First-principles data

r2SCAN with HSE06 band edges gives H_i in Ba2F6Zn (space group I4/mmm) (Δμ at the growth limit of lowest defect ΔHf) a formation energy for EF in the middle of the band gap of 1.11 eV.
r2SCAN with HSE06 band edges predicts that Ce_Na in antifluorite sodium sulfide (space group Fm-3m) (Δμ at the growth limit of lowest defect ΔHf) (remark: further charges may be stable) has a formation energy for EF in the middle of the band gap of -0.15 eV.
r2SCAN with HSE06 band edges predicts that Er vacancy in NdEr3S6 (space group P21/m) (site 2e at 0.44 0.25 0.33, in the growth that favours it most) (remark: further charges may be stable) has a formation energy for EF in the middle of the band gap of 2.25 eV.
r2SCAN with HSE06 band edges predicts that Si_Cu in wurtzite-stannite CdCu2Se4Si (Δμ at the growth limit of lowest defect ΔHf) (remark: further charges may be stable) has a formation energy for EF in the middle of the band gap of 2.54 eV.
r2SCAN with HSE06 band edges gives S_Si in olivine-type Mg2S4Si (space group Pnma) (Δμ at the growth limit of lowest defect ΔHf) a formation energy for EF in the middle of the band gap of 2.20 eV.
r2SCAN+rVV10 with HSE06 band edges gives La_Hg in CdHgSSe (space group R3m) (Δμ at the growth limit of lowest defect ΔHf) a formation energy for EF in the middle of the band gap of 1.28 eV.
r2SCAN+rVV10 with HSE06 band edges predicts that Vac_Hg in Hg2Se3Zn (space group Cc) (4a position (0, 0.08, 0), optimal growth conditions for forming this defect) (remark: further charges may be stable) has a formation energy for EF in the middle of the band gap of 1.47 eV.
r2SCAN with HSE06 band edges predicts that Vac_F in Cs2HfF6 (cesium hexafluorohafnate) (space group P-3m1) (Δμ at the growth limit of lowest defect ΔHf) has a formation energy for EF in the middle of the band gap of -1.11 eV.
r2SCAN with HSE06 band edges gives N_O in BaMgO2 (space group Cmcm) (Wyckoff position 4c at (0, 0.69, 0.25), growth conditions giving the defect its lowest formation energy) a formation energy for EF in the middle of the band gap of 1.17 eV.
r2SCAN+rVV10 with HSE06 band edges gives Li_Cd in CdCu2Se3SnTe (space group Cm) (Δμ at the growth limit of lowest defect ΔHf) (remark: further charges may be stable) a formation energy for EF in the middle of the band gap of 0.28 eV.
r2SCAN with HSE06 band edges predicts that interstitial F in AgSbF6 (space group Ia-3) (in the growth that favours it most) (remark: further charges may be stable; From another starting structure this defect rearranged the whole cell, so a lower form exists, its energies are upper limits, and its levels may be wrong) has a formation energy for EF in the middle of the band gap of 0.37 eV.
r2SCAN+rVV10 with HSE06 band edges gives Sn_Pb in PbSnTe2 (space group R3m) (Δμ at the growth limit of lowest defect ΔHf) (remark: further charges may be stable) a formation energy for EF in the middle of the band gap of 0.02 eV.
r2SCAN+rVV10 with HSE06 band edges gives Br vacancy in C21H14BrClN2 (space group P-1) (in equilibrium with the phases into which the crystal would decompose) (remark: further charges may be stable) a formation energy for EF in the middle of the band gap of 1.17 eV.
r2SCAN with HSE06 band edges predicts that Ca on Al's site in Ca3Al2N4 (space group C2/c) (in the growth that favours it most) (remark: further charges may be stable) has a formation energy for EF in the middle of the band gap of 2.02 eV.
r2SCAN with HSE06 band edges predicts that Se_i in Ag3AuSe2 (space group I4132) (Δμ at the growth limit of lowest defect ΔHf) (remark: further charges may be stable) has a formation energy for EF in the middle of the band gap of 1.10 eV.
r2SCAN with HSE06 band edges gives N_S in monoclinic copper germanium sulfide (4a position (0.38, 0.08, 0.13), optimal growth conditions for forming this defect) a formation energy for EF in the middle of the band gap of 1.88 eV.
r2SCAN+rVV10 with HSE06 band edges gives Vac_Lu in LuTe2Tl (space group R-3m) (Δμ at the growth limit of lowest defect ΔHf) a formation energy for EF in the middle of the band gap of -1.37 eV.
r2SCAN with HSE06 band edges gives Dy vacancy in Dy2ZnS4 (space group Pnma) (site 4c at 0.23 0.25 0.49, in the growth that favours it most) a formation energy for EF in the middle of the band gap of 2.02 eV.
r2SCAN with HSE06 band edges predicts that Y_Cd in CdF6Pd (space group R-3) (Δμ at the growth limit of lowest defect ΔHf) (remark: further charges may be stable) has a formation energy for EF in the middle of the band gap of 0.22 eV.
r2SCAN with HSE06 band edges predicts that Li_Mg in Mg2S3Sr (space group P-3m1) (Δμ at the growth limit of lowest defect ΔHf) (remark: further charges may be stable) has a formation energy for EF in the middle of the band gap of -0.27 eV.
r2SCAN+rVV10 with HSE06 band edges gives N on Se's site in δ-GaSe (space group P63mc) (site 2b at 1/3 2/3 0.61, in the growth that favours it most) a formation energy for EF in the middle of the band gap of 1.51 eV.
r2SCAN with HSE06 band edges gives Br on Se's site in CaMgSe2 (space group R-3m) (in the growth that favours it most) a formation energy for EF in the middle of the band gap of -0.20 eV.
r2SCAN+rVV10 with HSE06 band edges predicts that Se_i in AsInSe3 (space group C2/m) (Δμ at the growth limit of lowest defect ΔHf) (remark: further charges may be stable) has a formation energy for EF in the middle of the band gap of -0.03 eV.
r2SCAN+rVV10 with HSE06 band edges predicts that Cr_Cd in zinc blende cadmium telluride (Δμ at the growth limit of lowest defect ΔHf) has a formation energy for EF in the middle of the band gap of 0.88 eV.
r2SCAN with HSE06 band edges predicts that Vac_S in enargite-type copper thiophosphate (4b site (0.24, 0.67, 0.62), under growth conditions most favorable to the defect) (remark: further charges may be stable) has a formation energy for EF in the middle of the band gap of 1.25 eV.
r2SCAN with HSE06 band edges predicts that Y_Sr in InLaO4Sr (space group Pca21) (Δμ at the growth limit of lowest defect ΔHf) has a formation energy for EF in the middle of the band gap of -0.11 eV.
r2SCAN with HSE06 band edges gives N_O in double perovskite Ba2DyO6Sb (Δμ at the growth limit of lowest defect ΔHf) a formation energy for EF in the middle of the band gap of 2.32 eV.
r2SCAN+rVV10 with HSE06 band edges predicts that Vac_Cd in Ag2CdSe2SiTe2 (space group C2) (Δμ at the growth limit of lowest defect ΔHf) has a formation energy for EF in the middle of the band gap of 0.82 eV.
r2SCAN with HSE06 band edges predicts that interstitial O in GeAs2O4 (space group P21/c) (in the growth that favours it most) (remark: further charges may be stable) has a formation energy for EF in the middle of the band gap of 1.10 eV.
r2SCAN with HSE06 band edges gives N_S in Al2CS (space group I-42d) (Δμ at the growth limit of lowest defect ΔHf) (remark: further charges may be stable) a formation energy for EF in the middle of the band gap of 2.31 eV.
r2SCAN+rVV10 with HSE06 band edges gives Cu_i in 2H-molybdenum disulfide (space group P63/mmc) (Δμ at the growth limit of lowest defect ΔHf) a formation energy for EF in the middle of the band gap of 0.89 eV.
r2SCAN with HSE06 band edges gives Cr_Ga in AlGaO3 (space group R32) (Δμ at the growth limit of lowest defect ΔHf) (remark: further charges may be stable) a formation energy for EF in the middle of the band gap of -0.03 eV.